Calculated properties

With r2SCAN+rVV10, we obtain for Y6ZnTe5 (space group C2/m) an E_f of -1.4 eV atom⁻¹.
With rVV10, we obtain for tetradymite-type Hf2PTe2 (space group R-3m) an E_f of -1.0 eV atom⁻¹.
With HSE06, we obtain for SrMg₂AsP (space group No. 67) (SL with (m, n) = (2, 2)) an E_f of -1.0 eV atom⁻¹.
Calculations on Zn3PbS4 (space group Pm-3m) with SCAN (remark: doubtful: it includes the strain energy of another functional's geometry) yield an E_f of -0.4 eV atom⁻¹.
Calculations on VMo₂SiN₂ (space group No. 99) with PBEsol yield an E_f of -0.4 eV atom⁻¹.
With HSE06, we obtain for BaSrLa₂N₂O₂ (space group No. 160) (SL with (m, n) = (2, 2)) an E_f of -2.0 eV atom⁻¹.
Calculations on Cu₂RhTiO₆ (space group No. 73) with r2SCAN yield an E_f of -1.5 eV atom⁻¹.
Calculations on HfNbMoIr (space group F-43m) with r2SCAN yield an E_f of -0.6 eV atom⁻¹.
Calculations on MgIn₂Cl₄ (space group No. 12) with r2SCAN+rVV10 yield an E_f of -1.5 eV atom⁻¹.
With PBEsol, we obtain for TiMoRu₂ (space group No. 225) an E_f of -0.2 eV atom⁻¹.
Calculations on RbK₃Mn₂F₁₂ (space group No. 115) with r2SCAN+U yield an E_f of -2.9 eV atom⁻¹.
Calculations on Sr6Al2Sn (space group Immm) with r2SCAN yield an E_f of -0.3 eV atom⁻¹.
Calculations on Li2TlSbBr6 (space group R-3) with optB88-vdW yield an E_f of -1.3 eV atom⁻¹.
With r2SCAN, we obtain for Sr₂CaInO (space group No. 123) an E_f of -1.5 eV atom⁻¹.
With r2SCAN, we obtain for BaMgSbF (space group No. 129) an E_f of -2.2 eV atom⁻¹.
Calculations on HoPd₂In₇ (space group No. 139) with r2SCAN yield an E_f of -0.5 eV atom⁻¹.
With r2SCAN, we obtain for SrGa₂As₂ (space group No. 194) an E_f of -0.8 eV atom⁻¹.
With r2SCAN, we obtain for a substitutionally disordered alloy of Gd₁.₅In₀.₅O₃ (space group No. 206) an E_f of -3.2 eV atom⁻¹.
With r2SCAN+rVV10, we obtain for Sc₅AsSe₄ (space group No. 87) an E_f of -1.8 eV atom⁻¹.
With PET-OMat-S (machine-learned potential), we obtain for Mn3HgSe2Te2 (space group P3m1) (remark: not the ground state) an E_f of -0.2 eV atom⁻¹.
With r2SCAN, we obtain for Ca₂Pt₆Si₃ (space group No. 189) an E_f of -0.9 eV atom⁻¹.
With r2SCAN, we obtain for Cs₅BiMo₄O₁₆ (space group No. 15) an E_f of -2.2 eV atom⁻¹.
Calculations on YRhIn4 (space group Cmcm) with r2SCAN yield an E_f of -0.5 eV atom⁻¹.
Calculations on Ca₅Sn₂N₆ (space group No. 12) with r2SCAN yield an E_f of -0.7 eV atom⁻¹.
Calculations on InPS2Se2 (space group P1) with N12 (remark: doubtful: it includes the strain energy of another functional's geometry) yield an E_f of -0.3 eV atom⁻¹.
With r2SCAN+rVV10, we obtain for Sn8Te4Se3S (space group R-3m) an E_f of -0.3 eV atom⁻¹.
With r2SCAN+U, we obtain for Co6OF11 (space group C2) an E_f of -2.2 eV atom⁻¹.
With r2SCAN, we obtain for Sm₃NS₃ (space group No. 62) an E_f of -2.3 eV atom⁻¹.
Calculations on a free-standing 2D crystal of BSe with PET-OMAD-S+D3(BJ) (machine-learned potential) yield an E_f of -0.1 eV atom⁻¹.
With PBEsol, we obtain for CGeSi₃ (space group No. 12) an E_f of 0.3 eV atom⁻¹.
With r2SCAN, we obtain for LiAg₂AlF₆ (space group No. 225) an E_f of -2.7 eV atom⁻¹.
Calculations on BaCu₄VO(PO₄)₄ (space group No. 90) with r2SCAN+U+rVV10 yield an E_f of -2.2 eV atom⁻¹.